{"compound": "amorphous silicon aluminum oxynitride (Si0.53Al0.47O1.177N0.392)", "method": "r²SCAN+rVV10", "remark": "a learned potential made the glass", "volumetric mass density [g/cm^3]": 2.82}
{"compound": "Hf3N2O3", "space_group": "Cm", "system": "O on the N site, on the 2a site, fractional coordinates 0.82, 0, 0.06", "method": "r²SCAN with HSE06 band edges", "number of singly occupied orbitals in the +1 charge state": 0.00, "number of singly occupied orbitals in the 0 charge state": 1}
{"compound": "Br6Li3Y", "space_group": "C2", "method": "r²SCAN+rVV10", "density of states effective mass for electrons [mₑ]": 3.2, "effective density of states at the conduction band edge at 300 K [per cm³]": 1.5e+20, "energy distance from the lowest conduction band to the next [eV]": 0.06, "valence-band hole effective mass [mₑ]": 1.9, "DOS effective mass m*_DOS (holes) [mₑ]": 3.0, "effective density of states for holes at T = 300 K [per cm³]": 1.3e+20}
{"compound": "AlGa2Mg6", "space_group": "C2/m", "method": "r2SCAN", "occupation n_4s per Ga atom": 1.6, "centroid of the occupied Ga 4s PDOS (EF = 0) [eV]": -6.09, "occupation n_4p per Ga atom": 3.2, "centroid of the occupied Ga 4p PDOS (EF = 0) [eV]": -2.85, "occupation n_3p per Al atom": 2.7, "centroid of the occupied Al 3p PDOS (EF = 0) [eV]": -3.20}
{"compound": "Br9Rb3V2", "space_group": "P63/mmc", "method": "r²SCAN+U+rVV10", "occupation n_4p per Rb atom": 6.0, "mean energy of the filled rubidium 4p states measured from the valence band edge [eV]": -9.87, "occupation n_3d per V atom": 3.5, "mean energy of the filled vanadium 3d states measured from the valence band edge [eV]": -1.85, "occupation n_4p per Br atom": 5.5, "mean energy of the filled bromine 4p states measured from the valence band edge [eV]": -2.10}
{"compound": "MgPb4Se5", "space_group": "C2/m", "method": "SevenNet-l3i5 (machine-learned potential)", "lowest optical phonon frequency at Γ (imaginary shown as negative) [cm^-1]": 34.38}
{"compound": "GeLi2S4Zn", "space_group": "Pc", "method": "r2SCAN", "energy above hull (E_hull) [meV per atom]": 0.0, "cohesive energy Ec [eV per atom]": 3.58, "crystal density [g/cm^3]": 2.90, "experimental value": "GeLi2S4Zn (α, orthorhombic): density 2.922 g/cm³ (X-ray density)"}
{"compound": "Pd2Pt2Sn", "space_group": "C2/m", "method": "r2SCAN", "imaginary part of the interband dielectric function at 0.5 eV": 59, "imaginary part of the interband dielectric function at 0.75 eV": 39, "imaginary part of the interband dielectric function at 1 eV": 32, "imaginary part of the interband dielectric function at 1.25 eV": 27, "imaginary part of the interband dielectric function at 1.5 eV": 25, "imaginary part of the interband dielectric function at 2 eV": 20}
{"compound": "Cd3K2P4Sn", "space_group": "Cm", "method": "r²SCAN+rVV10", "N(EF) including spin-orbit coupling [per eV per atom]": 0.03}
{"compound": "Al3GaN4", "space_group": "Pmn21", "system": "N monovacancy, Wyck. 4b, frac. coords. 0.24 0.66 0.38", "method": "r²SCAN with HSE06 band edges", "zero-phonon line for hole capture in charge state 0 [eV]": 3.90, "lattice reorganization energy λ (h⁺ capture, initial q = 0) [eV]": 0.76, "mean phonon energy Eph for capture of a hole by the 0 charge state [meV]": 64, "lower-bound Huang-Rhys factor for capture of a hole by the defect with charge 0": 12.0, "classical hole capture barrier from the configuration coordinate diagram (initial charge 0) [eV]": 3.21, "vertical emission energy for radiative hole capture by the 0 state [eV]": 3.13}
{"compound": "Cd4MgSe5", "space_group": "I-4", "system": "Cd-site In", "method": "r²SCAN+rVV10 with HSE06 band edges", "charge-state transition level (+1/0) referenced to the VBM [eV]": 1.92, "charge-state transition level (+1/0) under the CBM [eV]": 0.02}
{"compound": "CaZrAs2", "space_group": "R3m", "method": "r2SCAN", "imaginary part of the interband dielectric function at 3 eV": 8.6, "imaginary part of the interband dielectric function at 5 eV": 8.9}